DFT results

Task: estimate the DFT (r2SCAN) result for Sc3Ru3GeSi2 (space group P-62m).
Answer: nearest neighbours (Ru–Ge) 2.47 Å, nearest neighbours (Ru–Si) 2.60 Å and nearest neighbours (Sc–Si) 2.71 Å

Task: estimate the r2SCAN+rVV10 result for Nd₂Te₅ (space group Cmcm).
Answer: unscreened plasma energy of free electrons 5.53 eV, least unscreened plasma energy over polarisations 0.11 eV, lowest plasmon 2.22 eV, width of clear window above plasmon 0.00 eV and sunlight absorbed by an opaque piece 46 %

Task: estimate the r2SCAN+rVV10 result for Rb2Gd2Te3S (space group P3m1).
Answer: net magnetic moment 0.00 μB/atom

Task: estimate the r2SCAN+rVV10 result for Nb₅Si₃(110)/BaGeO₃(001).
Answer: shortest distance across 2.13 Å and interface dipole 2.72 eV

Task: estimate the DFT (r2SCAN) result for a dilute Nb solute in Ti2Ge3Si (space group C2221) (remark: it replaces Ti; with a chemical potential of -1.33 eV for the replaced atom).
Answer: heat of solution from its element -1.26 eV

Task: estimate the DFT-PBEsol result for Cu₃Ti (space group P4/mmm).
Answer: phonon-limited resistivity at 300 K 16.4 μΩ cm

Q: What does DFT (r2SCAN) give for GaMn₃ (space group I4/mmm)?
A: The bulk modulus is 76 GPa.

Task: estimate the DFT (r2SCAN) result for RuNiBa₂O₆ (space group P-3m1).
Answer: net magnetic moment 0.40 μB/atom

Q: What does DFT-PBEsol give for ordered Zr₀.₅Ti₀.₅Zn₅ (space group C2/m)?
A: The formation energy is -0.15 eV/atom.

Task: estimate the hybrid DFT (HSE06) result for AlTaPt2 (space group Pmm2).
Answer: density of states within about 0.2 eV of the Fermi level 0.288 states/eV per atom and mean Fermi velocity 6.789 10⁵ m/s

Task: estimate the DFT (r2SCAN) result for GaAuHf₆ (space group Pm-3).
Answer: hydrostatic bulk modulus 123 GPa

Q: What does DFT (r2SCAN) give for FeVTi₄ (space group C2/m)?
A: The volume is 15.3 Å³/atom.

Task: estimate the MACE-MPA-0 (machine-learned potential) result for NaTlTeSe4 (space group Cm).
Answer: volume 30.5 Å³/atom

Q: What does hybrid DFT (HSE06) give for the (10-11) surface plane of WIn₆O₁₂ (space group R-3) (InO₂ termination above In, from the bulk band edges)?
A: The surface ionization energy is 7.93 eV.

Q: What does PET-OMat-S (machine-learned potential) give for CuCeGe (space group P6₃/mmc) (-1.6% biaxial strain parallel to (0001))?
A: The lowest optical phonon at the zone centre (negative if imaginary) is 87.66 cm⁻¹.

Q: What does r2SCAN+SOC give for electrons in Hg3Te2Cl2 (space group I213)?
A: The Seebeck coefficient at 300 K (doping 1e+18 per cm³) is -520 μV/K, the Seebeck coefficient at 300 K (doping 1e+19 per cm³) is -324 μV/K, the Seebeck coefficient at 300 K (doping 1e+20 per cm³) is -142 μV/K and the Seebeck coefficient at 300 K (doping 1e+21 per cm³) is -36 μV/K.

Q: What does DFT (r2SCAN) give for Y₂BaSe₄ (space group Cmcm)?
A: The r2SCAN gap without the coupling is 1.36 eV.

Q: What does DFT (r2SCAN) give for Ir₂Zr₃Si₃ (space group Cmcm)?
A: The absorption of a small sphere in water (400 to 700 nm) is 11 μm²/μm³ and the absorption of a small sphere in water (700 to 1350 nm) is 5.3 μm²/μm³.

Q: What does r2SCAN+U give for MnP₂O₈ (space group C2/c) (calculated at 600 K)?
A: The lattice thermal conductivity is 4.3 W/(m K), the isotopically pure lattice thermal conductivity is 4.3 W/(m K), the lattice thermal conductivity in 100 nm grains is 3.6 W/(m K), the lattice thermal diffusivity is 1.5 mm²/s, the isochoric heat capacity is 2.85 MJ/(m³ K) and the heat capacity weighted anharmonic linewidth percent of frequency is 2.9.

Q: What does TM give for MgB₂GeO₆ (space group R-3) (at 8 GPa)?
A: The median energy of the optical transitions is 12.12 eV.

Q: What does r2SCAN+rVV10 give for Zn₂Ag₂Ba₃P₄ (space group P-3m1) (calculated at 300 K)?
A: The frequency below which heat is carried (50%) is 52 cm-1 and the frequency below which heat is carried (90%) is 140 cm-1.

Q: What does DFT (r2SCAN) give for Al₃Ga₂Hf (space group P-4m2)?
A: The electrons per atom (filled shells, Al 3p) is 1.9 and the band centre from the Fermi level (filled shells, Al 3p) is -3.92 eV.

Q: What does r2SCAN+U give for SnMnCaO₄ (space group Imma)?
A: The electron mass (along a) is 0.33 m_e, the electron mass (along c) is 0.39 m_e and the electron mass (along b) is 0.45 m_e.

Task: estimate the DFT (r2SCAN) result for Au₂Ag₃Sr₃ (space group Cmcm).
Answer: colour CIELAB (L*) 80, colour CIELAB (a*) 2, colour CIELAB (b*) 0.00 and colour CIELAB (C*) 2

Task: estimate the r2SCAN+rVV10 result for GeB₂F₈ (space group C2).
Answer: spontaneous polarisation 31.8 μC/cm², switching barrier upper bound 38.7 meV/atom, polar well depth upper bound 38.7 meV/atom, ideal switching field upper bound 27.1 MV/cm and non-polar reference's energy above the crystal 38.7 meV/atom

Task: estimate the DFT (r2SCAN) result for UAu2 (space group P6/mmm).
Answer: interband ε2 (0.5 eV) 54, interband ε2 (0.75 eV) 60, interband ε2 (1 eV) 51, interband ε2 (1.25 eV) 40, interband ε2 (1.5 eV) 30 and interband ε2 (2 eV) 20

Task: estimate the DFT (r2SCAN) result for Rh₂NiMgB (space group P4/mmm).
Answer: elastic constant (C11) 403 GPa, elastic constant (C12) 98.8 GPa, elastic constant (C13) 79.4 GPa, elastic constant (C33) 341 GPa, elastic constant (C44) 64.6 GPa and elastic constant (C66) 89.0 GPa

Task: estimate the DFT (r2SCAN) result for SnAuPr (space group P6₃mc).
Answer: interband ε2 (0.5 eV) 3.9, interband ε2 (0.75 eV) 22, interband ε2 (1 eV) 14, interband ε2 (1.25 eV) 16, interband ε2 (1.5 eV) 24 and interband ε2 (2 eV) 37

Q: What does r2SCAN+U give for VSb₄O₁₂ (space group P1)?
A: The energy above hull is 69 meV/atom, the density is 5.94 g/cm³ and the formation energy with spin-orbit coupling is -1.630 eV/atom.

Q: What does DFT (r2SCAN) give for ZnRh₂Ca₂ (space group Immm)?
A: The density is 5.82 g/cm³, the energy above competing phases is -13 meV/atom, the cohesive energy is 3.79 eV/atom and the states at Fermi level is 0.43 per eV per atom.

Task: estimate the r2SCAN with HSE06 band edges result for the crystalline Ti₃ZrN₄/a-ZrO₂ interface (remark: a learned potential made the glass; doubtful).
Answer: hole barrier 4.222 eV

Q: What does r2SCAN+rVV10 give for the (130) surface plane of tin monoxide (space group Pmn2₁) (O (out of SnO) termination above Sn (out of SnO) and SnO)?
A: The outer atoms move out from slab middle (O) is -0.49 Å.